First-principles data

Compound; Space group; Method; Result
Ca₆MgRh₂; Immm; r2SCAN+rVV10; "unit cell volume (36 atoms) 1045 Å³; volume per atom 29.02 Å³"
Mg₂NiSi; P6₃/mmc; DFT (r2SCAN); unit cell volume (Z = 2) 124.8 Å³
LaCe₃Sm₂N₆; C2/m; DFT (r2SCAN); unit cell volume (24 atoms) 397.4 Å³
NbC; I4/mmm; DFT (PBEsol); "unit cell volume (4 atoms) 44.00 Å³; volume per atom 11.00 Å³"